DFT results

When the (10-10) surface plane of hexagonal yttrium nickel gallium silicide (Y3NiGa3Si2) (P-62m) (slab thickness = 5.9 Å) is calculated with PBEsol+DMFT, the max. long-lived d moment (PM state) is 0.034 Bohr magnetons, the maximum equal-time d-shell moment is 1.009 Bohr magnetons and the mass enhancement m*/m is 1.041. When BN (F-43m) is calculated with r²SCANh, the high-frequency dielectric constant is 4.39. Experiment gives it an electronic permittivity of 4.5 (cubic, 300 K). We ran DFT (r2SCAN) on hexagonal NaGaSiO4 (P63) and found that its principal component of the electric field gradient at the gallium site is -1.34 ×10²¹ V/m², its Ga quadrupolar asymmetry parameter ηQ is 0.28, its unsigned quadrupole coupling constant (QCC) of Ga is 5.53 MHz, its highest-frequency Ga NQR line is 2.80 MHz, its principal component of the electric field gradient at the silicon site is 0.39 ×10²¹ V/m² and its Si quadrupolar asymmetry parameter ηQ is 0.38. We ran r²SCAN+rVV10 on W2B(101) (I4/mcm) grown on AlN(11-20) (P63mc) and found that its shortest nearest-neighbour distance across the interface is 1.56 angstrom and its dipole potential step across the interface is 0.830 eV. When rhombohedral rubidium thallium aluminum fluoride (RbTl2AlF6) (R-3m) is calculated with DFT (r2SCAN), the principal component of the electric field gradient at the aluminum site is 0.28 ×10²¹ V/m², the Al quadrupolar asymmetry parameter ηQ is 0.00, the unsigned quadrupole coupling constant (QCC) of Al is 0.989 MHz, the highest-frequency Al NQR line is 0.297 MHz, the principal component of the electric field gradient at the fluorine site is 5.03 ×10²¹ V/m² and the F quadrupolar asymmetry parameter ηQ is 0.02. When monoclinic YLu3Sb2Se2 (Cm) is calculated with SevenNet-0 (machine-learned potential), the arithmetic mean of the Voigt and Reuss shear moduli is 24.71 GPa, the isotropic Young's modulus in the Voigt–Reuss–Hill (VRH) scheme is 66.93 GPa, the isotropic Poisson ratio (VRH) is 0.354, the isotropic aggregate VP is 3.647 km s⁻¹, the speed of sound (shear waves, polycrystal) is 1.732 km s⁻¹ and the Debye temperature from elastic constants is 196.9 K. We ran DFT (r2SCAN) on Ba2AuGa7 (P4mm) and found that its density of states at the Fermi level is 0.28 per eV per atom. We ran DFT (PBEsol) on rock-salt ZnO (Fm-3m) (-1% uniaxial strain along [111]) and found that its static εr is 25. As measured, unstrained ZnO (P63mc) has a static permittivity of 8.84 (compressional-mode transducer orientation). When monoclinic platinum selenide (PtSe4) (P21/c) is calculated with r²SCAN+rVV10, the unscreened free-electron (Drude) plasma energy is 1.60 eV, the lowest principal unscreened plasma frequency is 1.40 eV, the solar absorptance of an opaque sample is 56 %, the daylight transmittance of a 10 nm film is 22 %, the hyperbolic spectral bandwidth Δ(ħω) is 0.00 eV and the mean interband ε″ (800–2500 nm) is 11. When non-crystalline TiO2-HfO2-Y2O3 (molar ratio 71.4:20.5:8.1) is calculated with r²SCAN+rVV10 (remark: a learned potential made the glass), the volumetric mass density is 5.338 g/cm^3, the elastic modulus is 132.954 GPa, the average cation coordination number is 6.103, the average bond distance is 2.053 angstrom and the formation energy E_f is -3.485 eV/atom. We ran DFT (r2SCAN) on the (0001) surface plane of hexagonal lutetium copper silicide (LuCuSi) (P63/mmc) (outermost layer a half layer of Lu, subsurface CuSi) and found that its electron work function is 2.2 eV. We ran DFT (r2SCAN) on jarlite-type Na2Sr7Al6F34 and found that its shear modulus is 36.9 GPa, its Young's modulus E is 94.8 GPa, its transverse contraction ratio is 0.29, its ρ_calc is 3.96 g/cm^3, its inverse volume compressibility is 73.6 GPa and its AU is 0.08. We ran DFT (r2SCAN) on Sc2WIr5B2 (P4/mbm) and found that its absorptive part of the interband relative permittivity at 3 eV is 21 and its absorptive part of the interband relative permittivity at 5 eV is 13. We ran DFT (PBEsol) on orthorhombic Cu2SnS2Se (Cmc21) and found that its frequency of the lowest Γ-point optical mode (negative values denote imaginary frequencies) is 42.55 cm⁻¹, its average lattice thermal conductivity at 300 K is 5.425 W/m-K and its mean κ_lat of the monoisotopic crystal at T = 300 K is 5.509 W/m-K. When Sr16Ru15O48 (P-1) is calculated with DFT (r2SCAN), the 45 component of the elastic stiffness tensor in Voigt notation is 1.8 GPa, the 46 component of the elastic stiffness tensor in Voigt notation is -1.0 GPa and the 56 component of the elastic stiffness tensor in Voigt notation is 0.7 GPa. When tetragonal Ir-Zn-Ga compound Ir5ZnGa4 (P4/mmm) is calculated with DFT (r2SCAN), the principal component of the electric field gradient at the zinc site is 0.86 ×10²¹ V/m², the Zn quadrupolar asymmetry parameter ηQ is 0.00, the unsigned quadrupole coupling constant (QCC) of Zn is 2.53 MHz and the highest-frequency Zn NQR line is 0.759 MHz. We ran DFT (r2SCAN) on YSeF (P4/nmm) and found that its electron effective mass in the ab plane is 0.31 m_e and its electron effective mass me* along the c direction is 1.1 m_e. When BeZn2S3 (Imm2) is calculated with DSH, the computed lowest direct band-gap energy E_dir is 4.753 eV. We ran DFT (r2SCAN) on orthorhombic lutetium zinc oxide (Lu2ZnO4) (Pmn21) and found that its V/N is 13 A^3/atom. We ran HSE06 + SOC on tetragonal AgCuHgSiSe4 (I-4) and found that its undoped Seebeck coefficient at 600 K in the density-of-states scattering model is -662 μV/K and its undoped Seebeck coefficient at 900 K in the density-of-states scattering model is -424 μV/K. When In3ZrF7 (P1) is calculated with hybrid DFT (HSE06), the computed E_gap is 2.7 eV. We ran DFT (r2SCAN) on monoclinic lithium triniobate (Cm) and found that its bulk elastic modulus is 124 GPa. When orthorhombic Sc-Fe-In compound ScFe2In (Pmma) is calculated with DFT (r2SCAN), the Bader partial charge averaged over Sc sites is 1.48 e, the Bader partial charge averaged over Fe sites is -0.39 e and the Bader partial charge averaged over In sites is -0.69 e. When tetragonal titanium manganese cobalt boride (Ti2MnCo5B2) (P4/mbm) is calculated with DFT (r2SCAN), the partial DOS of Ti 3d states at EF per eV and Ti atom is 0.52, the partial DOS of Mn 3d states at EF per eV and Mn atom is 0.13, the partial DOS of Co 3d states at EF per eV and Co atom is 0.28 and the partial DOS of B 2p states at EF per eV and B atom is 0.085.